derived from the RPA on the spins' coupling (on r²SCAN+U's orbitals) predicts that MgVO₃ (space group Cmcm) (remark: too small to rank the orders) has a ΔE_RPA = E(FM) − E(lowest antiparallel order) of 0.6 meV per magnetic atom.
derived from the RPA on the spins' coupling (on r²SCAN+U's orbitals) gives MnGa₂F₆ (space group Pnma) (remark: too small to rank the orders) a ΔE_RPA = E(FM) − E(lowest antiparallel order) of 2 meV per magnetic atom.